Simulation summary

Q: What does DFT (r2SCAN) give for Ti₃NbMn₆Al₂ [P3m1]?
A: The density is 5.87 g/cm³, the cohesive energy is 4.13 eV/atom and the states at Fermi level is 0.76 per eV per atom.